## BaSn(AsO4)2 in No. 12
r²SCAN results
electron effective mass along b: 0.39 m0
me* (2° from [100]): 0.52 m0
effective mass of electrons at an angle of 2° to the normal of the ab plane: 0.58 m0

## RaAuSeF in No. 129, (110) in-plane biaxial strain of -0.5%
B1WC results
calculated band-gap energy: 1.1 eV

## MoS2 in No. 187
r²SCAN+rVV10 and r²SCAN results
valence-band Fröhlich constant: 0.011
Eb (hole polaron): 0.56 meV
polaron effective mass mp* (holes): 1.0 m0
average LO phonon energy: 49 meV

## Ga8SbAs7 in No. 216
HSE results
calculated band-gap energy: 0.9 eV